PtAg2Au in No. 123 was studied in r²SCAN, where its unit cell volume equals 66.82 Å³ and its number of atoms in the cell equals 4.
Within r²SCAN+rVV10, Fr2TlYBr6 in No. 225 is found to have a volume of the unit cell (40 atoms) of 1634 Å³.
Within r²SCAN, LuCuS2 in No. 62 is found to have a unit-cell volume (16 atoms) of 315.0 Å³ and a volume per atom of 19.69 Å³.
Within HSE06, KMg4SbBi2 in No. 123 is found to have a unit cell volume of 252.3 Å³, a number of formula units Z of 1 and a volume per atom of 31.53 Å³.
Within CHGNet 0.3.0 (machine-learned potential), CrP in No. 109 is found to have a unit cell volume (Z = 4) of 99.82 Å³.
WP4 in No. 12 was studied in PBEsol, where its volume of the conventional unit cell equals 161.2 Å³, its number of atoms in the cell equals 10 and its volume per atom equals 16.12 Å³.
MgSnS2 in No. 156 was studied in SevenNet-l3i5 (machine-learned potential), where its volume of the unit cell equals 101.3 Å³, its number of formula units Z equals 1 and its volume per atom equals 25.33 Å³.
n-decane (C10H22) was studied in rVV10, where its conventional cell volume (Z = 1) equals 232.3 Å³ and its volume per atom equals 7.259 Å³.
Within GAM, CaHfPb2O6 in No. 216 is found to have a cell volume V of 595.9 Å³ and a number of atoms in the cell of 40.
famatinite (Cu3SbS4) was studied in r²SCAN, where its conventional cell volume equals 309.8 Å³ and its number of atoms in the cell equals 16.
Within RPBE, C3Si in No. 115 is found to have a unit-cell volume (Z = 1) of 32.78 Å³.
AgZn5 in No. 123 was studied in HSE06, where its unit cell volume (6 atoms) equals 92.43 Å³ and its volume per atom equals 15.41 Å³.
Cs2TeBr3Cl3 in No. 8 was studied in HSE12, where its unit-cell volume (Z = 2) equals 663.4 Å³.
CuAgGa2Br8 in No. 5 was studied in r²SCANh, where its cell volume V equals 765.3 Å³, its number of atoms in the cell equals 24 and its volume per atom equals 31.89 Å³.
Within PBE+rVV10L, Ru in Fm-3m is found to have a unit cell volume (4 atoms) of 54.82 Å³.
Within PBEsol, VTaSi2 in P-6m2 is found to have a unit-cell volume of 76.83 Å³ and a number of formula units Z of 1.